DFT results

Compound, Symmetry, Method, Result
Ga₂GeSb, "Cm, #8", r²SCAN+rVV10, cell volume V 806.1 Å³; number of formula units Z 8
SrHgTi2O6, R3, DFT-r2SCAN, "unit-cell volume (hexagonal axes, 30 atoms) 351.6 Å³"
crocoite (PbCrO₄), -, PBE0, cell volume (24 atoms) 363.4 Å³
Sc3ZrAl2Si4, Amm2, DFT-PBE, cell volume (20 atoms) 347.8 Å³
Cd₅Se₄Te, "R3m, #160", DFT-r2SCAN, unit cell volume (hexagonal axes) 903.4 Å³; number of formula units Z 3
LaAcAg2As4, Cmm2, r²SCAN+rVV10, cell volume V 751.0 Å³; number of formula units Z 4
CsThBrCl₄, "Pnma, #62", r²SCAN+rVV10, conventional cell volume (Z = 4) 1024 Å³; volume per atom 36.58 Å³
Al₅AsP₄, "Cmc2₁, #36", r²SCAN+rVV10, unit cell volume (40 atoms) 835.2 Å³